[MACE-MPA-0 (machine-learned potential)] Zn4SnSe5 in I4/mmm, #139, cell parameters taken from Cd4SnSe5: lowest optical phonon at the zone centre (negative if imaginary) = -116.3 cm⁻¹
[HSE06] Ba4ZrV3O12 in C2, #5: theoretical band gap = 2.3 eV
[r2SCAN+rVV10] TaN-ended TaN(0001) (ε-TaN type) covered by NiAl(110): work of separation = 2.44 J/m², work of adhesion (at most twice the metal's surface energy) = 2.44 J/m², contact angle = 77.4 degrees, spacing = 2.01 Å
[r2SCAN+rVV10] Mg3Hf2ZrNi6 in Immm: density of states within about 0.4 eV of the Fermi level = 0.670 states/eV per atom, energy of mixing from MgZrNi2 and MgHfNi2 in the Fm-3m structure = 0.588 meV/atom
[r²SCAN] CeFeGe3 in I4mm, #107: colour CIELAB (L*) = 77, colour CIELAB (a*) = -3, colour CIELAB (b*) = 2, colour CIELAB (C*) = 4
[r²SCAN] SrPdNiBiSb in P4/nmm: energy of formation = -0.6 eV per atom
[CHGNet 0.3.0+D3(BJ) (machine-learned potential)] CdBr2 in R-3m, sheet, 3 layers: cleavage energy = 0.2 J/m²
[r2SCAN+SOC] Mg2AsN3 in Cmc21, holes: Seebeck coefficient at 600 K (doping 1e+18 per cm³) = 742 μV/K, Seebeck coefficient at 600 K (doping 1e+19 per cm³) = 544 μV/K, Seebeck coefficient at 600 K (doping 1e+20 per cm³) = 348 μV/K, Seebeck coefficient at 600 K (doping 1e+21 per cm³) = 172 μV/K
[r2SCAN+rVV10] Ce3Pd3Bi4 in I-43d, #220: log moment slope with log volume = 1.62, hydrostatic bulk modulus = 73.8 GPa
[HSE06+SOC] MgSn2F6 in P2_1/c, #14, holes: Seebeck coefficient at 600 K (doping 1e+18 per cm³) = 798 μV/K, Seebeck coefficient at 600 K (doping 1e+19 per cm³) = 600 μV/K, Seebeck coefficient at 600 K (doping 1e+20 per cm³) = 402 μV/K, Seebeck coefficient at 600 K (doping 1e+21 per cm³) = 204 μV/K
[PBEsol] Ti5Nb3C2N6 in Pm, #6, point defect V_C^{0} (next to 4 Nb and 2 Ti), calculated in a cell of 32 atoms: density of states within about 0.4 eV of the Fermi level = 0.402 states/eV per atom
[r²SCAN] Ti5VN6 in C2/m: elastic constant (C46) = 27.2 GPa
[HSE06] Sr4OI6 in P6_3mc, #186: electronic permittivity = 3.88, refractive index = 1.97, birefringence = 0.001, reflectance below the gap = 0.107, electronic polarisability = 44.7 Å³ per formula unit
[HSE06] CaAl2Te4 in I422, #97: energy of formation = -0.9 eV per atom
[r2SCAN+rVV10] C15H16N5O3 in P-1, #2: electron mass (along a) = 21 m_e
[HSE06] Sc3Mn2Pd in P4/mmm: theoretical band gap = 0.0 eV